First-principles data

According to hybrid DFT (HSE06), rhombohedral Sr₂LaTaO₆ (strontium lanthanum tantalum oxide) (space group #148) (remark: doubtful: it includes the strain energy of another functional's geometry) has an energy of formation of -3.2 eV/atom.

At the DFT (r2SCAN) level, hexagonal intermetallic CoNi₃ (space group #194) shows an energy of formation of 0.0 eV/atom.

At the r2SCAN+rVV10 level, cubic Sr₂P₇I (space group #198) shows an energy of formation of -0.8 eV/atom.

At the DFT (r2SCAN) level, orthorhombic intermetallic CaLaIn₄ (space group #44) shows an energy of formation of -0.6 eV/atom.